Oxygen at the fluorine position (O(F)) in monoclinic ZnAu2F8 in #14 (reduced coordinates (0.07, 0.1, 0.19), position 4e) was studied in r2SCAN with HSE06 band edges, where its unpaired electrons (charge 0) equals 1 and its unpaired electrons (charge -1) equals 0.00.

Ca5AgAu4 in P4/mmm was studied in DFT (r2SCAN), where its states at the Fermi level per eV per atom of its element (Ca 3d) equals 0.71, its states at the Fermi level per eV per atom of its element (Ag 4d) equals 0.030 and its states at the Fermi level per eV per atom of its element (Au 5d) equals 0.049.

O on F's site in YF3 in P63/m (in the growth that favours it most) was studied in r2SCAN with HSE06 band edges, where its formation energy with Fermi level at valence band top (charge +3) equals -0.80 eV, its formation energy with Fermi level at valence band top (charge +2) equals -1.21 eV, its formation energy with Fermi level at valence band top (charge +1) equals 0.10 eV, its formation energy with Fermi level at valence band top (charge 0) equals 1.85 eV and its formation energy with Fermi level at valence band top (charge -1) equals 6.03 eV.

Within DFT (r2SCAN), rhombohedral MgSn(SO4)3 in #161 is found to have an electrons per atom (filled shells, Sn 5s) of 0.6, a band centre from the valence band top (filled shells, Sn 5s) of -9.46 eV, an electrons per atom (filled shells, Sn 5p) of 1.0, a band centre from the valence band top (filled shells, Sn 5p) of -7.11 eV, an electrons per atom (filled shells, S 3p) of 1.2 and a band centre from the valence band top (filled shells, S 3p) of -6.30 eV.

A (10-11)-oriented surface of trigonal yttrium oxide fluoride (top layer F, then Y, from the bulk band edges) was studied in DFT (r2SCAN), where its surface electron affinity equals 1.98 eV.

As measured, CuAl (η2, C2/m) has a formation enthalpy of -39.9 kJ/mol. Within DFT (r2SCAN), hexagonal CuAl in #187 is found to have a formation energy of -0.14 eV/atom.

monoclinic Tl2NpCl4F2 in #12 was studied in r2SCAN+rVV10, where its formation energy equals -2.26 eV/atom.

rhombohedral PtCuAu2 in #160 was studied in DFT (r2SCAN), where its nearest neighbours (Pt–Cu) equals 2.60 Å, its nearest neighbours (Cu–Au) equals 2.67 Å and its nearest neighbours (Au–Au) equals 2.81 Å.

Within DFT (r2SCAN), Cu3CrTe2S2 in Cmm2 is found to have a shear modulus of 19 GPa and a Young's modulus of 49 GPa.

ZrRu/AlGaN2(000-1) was studied in r2SCAN with HSE06 band edges (remark: this method failed its lab check), where its electron barrier equals 1.93 eV and its hole barrier equals 2.26 eV.

Within r2SCAN with HSE06 band edges, interstitial S in CuNiSbS3 in P212121 (remark: further charges may be stable) is found to have a zero phonon line (hole capture at charge -2) of 1.05 eV, a relaxation energy (hole capture at charge -2) of 0.10 eV, an emission peak if radiative (hole capture at charge -2) of 0.95 eV and an emission width at 300 K (hole capture at charge -2) of 0.17 eV.

Within r2SCAN+U, monoclinic MnNbO4 in #6 is found to have a mean electron effective mass of 2.50 m_e.

Within DFT (PBEsol), tetragonal BaInGaTe4 in #111 is found to have a computed band gap of 0.48 eV.

A sulfur interstitial (S(i)) in monoclinic Cd3Se2S in #9 (under the most favorable growth conditions for the defect) was studied in r2SCAN+rVV10 with HSE06 band edges, where its formation energy with Fermi level in mid gap equals 1.70 eV.

Within DFT (r2SCAN), tetragonal LaRhPdGa2 in #119 is found to have a plasma frequency of 4.56 eV, a rms Fermi velocity of 5.04 ×10⁵ m/s, a resistivity times mean free path of 13.6 ×10⁻¹⁶ Ω m², a lowest plasma frequency of 3.70 eV, a highest plasma frequency of 5.92 eV and a resistivity times mean free path along best axis of 8.85 ×10⁻¹⁶ Ω m².

cubic V6PtIn in #200 was studied in DFT (r2SCAN), where its net magnetic moment equals 0.00 μB/atom.

Within r2SCAN+rVV10 with HSE06 band edges, NbAs(101)/BeO(11-20) (remark: this method failed a lab check: a barrier's change between two metals on one substrate) is found to have an electron barrier of 4.99 eV and a hole barrier of 4.61 eV.

Within r2SCAN+U, KAg2FeV2O8 in P-3 is found to have an electron density of states mass of 7.4 m_e, an effective density of conduction states at 300 K of 5e+20 per cm³, a distance to the next conduction band of its spin of 0.05 eV, a hole mass of 5.3 m_e, a hole density of states mass of 7.7 m_e and an effective density of valence states at 300 K of 5.3e+20 per cm³.

rhombohedral SnGeTe2 in #160 was studied in HSE06+SOC, where its undoped Seebeck coefficient (300 K) equals -51 μV/K, its undoped Seebeck coefficient (600 K) equals -85 μV/K and its undoped Seebeck coefficient (900 K) equals -94 μV/K.

Within DFT (PBEsol), Ga3Al2N4P in R3m is found to have a volume of 12.5 Å³/atom.

cubic scandium mononitride was studied in a fit to the RPA's screening (on r2SCAN's bands), where its inverse range of the screening equals 1.47 Å⁻¹.

non-crystalline As30Ge20Se50 was studied in r2SCAN+rVV10 (remark: a learned potential made the glass), where its density equals 4.37 g/cm³.

Ni3Cu4Zn in C2/m was studied in DFT (r2SCAN), where its states at the Fermi level per eV per atom of its element (Ni 3d) equals 0.92, its states at the Fermi level per eV per atom of its element (Cu 3d) equals 0.13 and its states at the Fermi level per eV per atom of its element (Zn 3d) equals 0.009.

monoclinic SrAgMnTe3 in #11 was studied in r2SCAN+rVV10, where its states at the Fermi level per eV per atom of its element (Ag 4d) equals 0.075, its states at the Fermi level per eV per atom of its element (Sr 4d) equals 0.19, its states at the Fermi level per eV per atom of its element (Mn 3d) equals 0.32, its states at the Fermi level per eV per atom of its element (Te 5s) equals 0.017 and its states at the Fermi level per eV per atom of its element (Te 5p) equals 0.69.

orthorhombic LiAl5Sb5I in #31 was studied in r2SCAN+rVV10, where its volume equals 29.6 Å³/atom.

Within DFT (r2SCAN), rhombohedral Y3Fe8Al in #160 is found to have a plasma frequency of 1.69 eV, a rms Fermi velocity of 1.59 ×10⁵ m/s, a resistivity times mean free path of 31.3 ×10⁻¹⁶ Ω m², a lowest plasma frequency of 0.94 eV, a highest plasma frequency of 1.96 eV and a resistivity times mean free path along best axis of 24.3 ×10⁻¹⁶ Ω m².

In the lab, Na2Si2O5 (natrosilite (β), P21/c) shows a density of 2.48 g/cm³ (measured specific gravity). Within DFT (r2SCAN), κ-disodium disilicate is found to have an energy above hull of 0.0 meV/atom, a cohesive energy of 5.58 eV/atom and a density of 2.60 g/cm³.

amorphous Mo54B30Ti10W6 was studied in DFT (r2SCAN) (remark: a learned potential made the glass; this method failed its lab check), where its total thermal conductivity at 300 K equals 5.51 W/(m K), its electronic thermal conductivity at 300 K equals 4.88 W/(m K) and its vibrational thermal conductivity at 300 K equals 0.63 W/(m K).

orthorhombic ZrRh in #63 was studied in DFT (r2SCAN), where its electrons per atom (filled shells, Zr 4d) equals 2.9, its band centre from the Fermi level (filled shells, Zr 4d) equals -2.58 eV, its electrons per atom (filled shells, Rh 4d) equals 8.3 and its band centre from the Fermi level (filled shells, Rh 4d) equals -2.96 eV.

Ca5LaMg4 in P4/mmm was studied in DFT (r2SCAN), where its states at the Fermi level equals 0.84 per eV per atom.

Within r2SCAN+rVV10 shifted to the HSE06 gap, orthorhombic HfSnTe4 in #36 is found to have a computed onset above band gap of 0.45 eV, an onset of direct absorption at 10 per μm of 1.51 eV, a direct absorption at 589 nm of 19 per μm and an efficiency of an ideal solar cell 0.5 μm thick by direct absorption of 14.4 %.

Within r2SCAN+rVV10, PrAlO3(10-11) with a BaSiO3(001) overlayer is found to have a work of separation of 1.17 J/m², a shortest distance across of 2.39 Å and an interface dipole of -0.599 eV.